| Crystal | Symmetry | Method | Result |
|---|---|---|---|
| BaEu(OH)2Cl2 | P3m1 | HSE06 | calculated band gap 2.5 eV |
| Zn3MnO4 | I-42m | r2SCAN+U | energy above hull 22 meV/atom; density 5.36 g/cm³ |
| NaLiZrF6 | P312 | RPA@r2SCAN | formation energy -3.5 eV/atom |
| Sc2VAuN | P4/mmm | r2SCAN | colour CIELAB (L*) 75; colour CIELAB (a*) 1; colour CIELAB (b*) 3; colour CIELAB (C*) 3 |